First-principles data

| formula | symmetry | method | remark | result |
|---|---|---|---|---|
| As10Se3 | R-3m | r2SCAN | - | plasma frequency anisotropy ωp,mid/ωp,max along the principal axes 1; solar-weighted absorptance of a planar surface 47 %; T_vis (daylight, 10 nm thick film) 13 %; quasi-static Q_LSPR (−ε1/ε2) at 633 nm 0.00; reflectance R at λ = 633 nm 54 %; difference in reflectivity between polarization directions at a wavelength of 633 nm 11 points |
| IrTe2 | Pnnm | r2SCAN | - | plasma frequency anisotropy ωp,mid/ωp,max along the principal axes 0.94; solar-weighted absorptance of a planar surface 54 %; quasi-static Q_LSPR (−ε1/ε2) at 1550 nm 0.34; reflectance R at λ = 1550 nm 65 %; difference in reflectivity between polarization directions at a wavelength of 1550 nm 20 points |
| RaY2O2 | I4/mmm | r2SCAN+rVV10 | - | plasma frequency anisotropy ωp,mid/ωp,max along the principal axes 1; solar-weighted absorptance of a planar surface 57 %; T_vis (daylight, 10 nm thick film) 60 %; quasi-static Q_LSPR (−ε1/ε2) at 1550 nm 0.06; reflectance R at λ = 1550 nm 59 %; difference in reflectivity between polarization directions at a wavelength of 1550 nm 4 points |
| orthorhombic Pd2CuZn2Ga | Pmc21, #26 | r2SCAN | - | plasma frequency anisotropy ωp,mid/ωp,max along the principal axes 0.93; solar-weighted absorptance of a planar surface 24 %; T_vis (daylight, 10 nm thick film) 53 %; quasi-static Q_LSPR (−ε1/ε2) at 800 nm 3.83; reflectance R at λ = 800 nm 90 %; difference in reflectivity between polarization directions at a wavelength of 800 nm 4 points |
| orthorhombic NdGeSi | Imma, #74 | r2SCAN | - | plasma frequency anisotropy ωp,mid/ωp,max along the principal axes 0.78; solar-weighted absorptance of a planar surface 36 %; T_vis (daylight, 10 nm thick film) 24 %; quasi-static Q_LSPR (−ε1/ε2) at 633 nm 0.36; reflectance R at λ = 633 nm 60 %; difference in reflectivity between polarization directions at a wavelength of 633 nm 19 points |
| tetragonal Ti4O3NF4 | P4/mmm, #123 | r2SCAN | - | plasma frequency anisotropy ωp,mid/ωp,max along the principal axes 0.92; solar-weighted absorptance of a planar surface 53 %; quasi-static Q_LSPR (−ε1/ε2) at 555 nm 0.07; reflectance R at λ = 555 nm 24 %; difference in reflectivity between polarization directions at a wavelength of 555 nm 32 points |
| hexagonal LaIrSn | P-62m, #189 | r2SCAN | - | plasma frequency anisotropy ωp,mid/ωp,max along the principal axes 0.90; solar-weighted absorptance of a planar surface 50 %; T_vis (daylight, 10 nm thick film) 24 %; quasi-static Q_LSPR (−ε1/ε2) at 633 nm 0.00; reflectance R at λ = 633 nm 49 %; difference in reflectivity between polarization directions at a wavelength of 633 nm 7 points |
| tetragonal BaAu2Sn2 | P4/nmm, #129 | r2SCAN | - | plasma frequency anisotropy ωp,mid/ωp,max along the principal axes 1; solar-weighted absorptance of a planar surface 39 %; T_vis (daylight, 10 nm thick film) 34 %; quasi-static Q_LSPR (−ε1/ε2) at 633 nm 0.33; reflectance R at λ = 633 nm 55 %; difference in reflectivity between polarization directions at a wavelength of 633 nm 14 points |
| tetragonal AgZnIn4 | I422, #97 | r2SCAN | - | plasma frequency anisotropy ωp,mid/ωp,max along the principal axes 0.98; solar-weighted absorptance of a planar surface 14 %; T_vis (daylight, 10 nm thick film) 14 %; quasi-static Q_LSPR (−ε1/ε2) at 633 nm 1.83; reflectance R at λ = 633 nm 86 %; difference in reflectivity between polarization directions at a wavelength of 633 nm 0 points |
| rhombohedral Pt3Se4 | R-3m, #166 | r2SCAN+D4 | - | plasma frequency anisotropy ωp,mid/ωp,max along the principal axes 1; solar-weighted absorptance of a planar surface 42 %; difference in reflectivity between polarization directions at a wavelength of 1064 nm 7 points |
| monoclinic Ti10O13N3 | Cm, #8 | r2SCAN | - | plasma frequency anisotropy ωp,mid/ωp,max along the principal axes 0.41; solar-weighted absorptance of a planar surface 64 %; T_vis (daylight, 200 nm thick film) 3 %; reflectance R at λ = 555 nm 17 %; difference in reflectivity between polarization directions at a wavelength of 555 nm 29 points |
| tetragonal Sr5Ge2Bi | I4/mcm, #140 | r2SCAN | only rough, in a semimetal | plasma frequency anisotropy ωp,mid/ωp,max along the principal axes 0.85 |